First-principles data

According to a learned potential, quasi-harmonic to first order, on a structure that the potential relaxed and DFT didn't, KAg2Cl3 (Immm) has a mean linear thermal expansivity at room temperature calculated with a machine-learned force field (MLFF) of 36.1 10⁻⁶/K, a thermodynamic Grüneisen parameter at room temperature computed with a machine-learned interatomic potential of 1.65, a thermal pressure coefficient at room temperature from a machine-learning potential of 2.67 MPa/K, a linear thermal expansion coefficient along the a axis at room temperature from a machine-learning potential of 91.1 10⁻⁶/K, a linear thermal expansion coefficient along the b axis at room temperature from a machine-learned potential of 74.5 10⁻⁶/K and a MLIP-predicted c-axis CTE at room temperature of -57.4 10⁻⁶/K.